First-principles data

Calculations on Bi₂La₃Se (space group Immm) with r2SCAN+rVV10 yield a resistivity times mean free path along worst axis of 34.6 ×10⁻¹⁶ Ω m².
Calculations on CdGaSbSe (space group R3m) (at a temperature of 300 K) with r2SCAN+rVV10 yield a lattice thermal conductivity within one 100 nm grain (a) of 4.7 W/(m K), a lattice thermal conductivity within one 100 nm grain (b) of 4.7 W/(m K) and a lattice thermal conductivity within one 100 nm grain (c) of 3.5 W/(m K).
With r2SCAN, we obtain for the 193Ir Mössbauer spectrum of FeIr (space group C2/m) an isomer shift against Ir metal (Ir) of 0.66 mm/s.
With r2SCAN with HSE06 band edges, we obtain for nitrogen on the oxygen site (NO) in alpha-La₂O₉W₂ (lattice site 2i, frac. coords [0.49, 0.15, 0.72]) (remark: further charges may be stable) a transition level above valence band (+3/+2) of 1.43 eV, a transition level below conduction band (+3/+2) of 3.06 eV, a transition level above valence band (+2/+1) of 1.62 eV, a transition level below conduction band (+2/+1) of 2.87 eV, a transition level above valence band (+1/-1) of 2.07 eV and a transition level below conduction band (+1/-1) of 2.41 eV.
With r2SCAN, we obtain for AuSbSr (space group P6₃/mmc) a net magnetic moment of 0.0 μB per atom.
With r2SCAN+D3(BJ), we obtain for a freestanding sheet of bismuth telluride (space group Pnma) (layer number N = 1) a formation energy of -0.1 eV per atom.
With r2SCAN, we obtain for Au₄BiIn₂Sb (space group Cmme) (remark: doubtful: it includes the strain energy of another functional's geometry) an energy relative to the Fmmm order of 9.178 meV/atom.
Calculations on the hexagonal LaCu₂ (0001)/tetragonal SrO₂ (001) interface with r2SCAN+rVV10 (remark: this method failed a lab check: work of separation) yield a work of separation of 7.22 J/m².
Calculations on cubic gallium phosphide with RPBE yield an elastic constant C33 of 119 GPa, an elastic constant C44 of 62.3 GPa and an elastic constant C66 of 62.3 GPa. Measurements on it find a C44 of 71.6 GPa (zincblende).
With HSE06, we obtain for a configurationally random alloy of Cd₀.₁₀₇Mg₀.₈₉₃SiAs₂ (space group I-42d) a calculated band gap with spin-orbit coupling of 1.76 eV.
Calculations on Er2Mg2Ru (space group I4/mmm) with r2SCAN yield a colour CIELAB (L*) of 81, a colour CIELAB (a*) of 2, a colour CIELAB (b*) of 0.00 and a colour CIELAB (C*) of 2.
Calculations on wurtzite-stannite copper cadmium germanium sulfide with r2SCAN yield a lattice thermal conductivity along c at 300 K by the Boltzmann equation in r2SCAN of 4.73 W/(m K).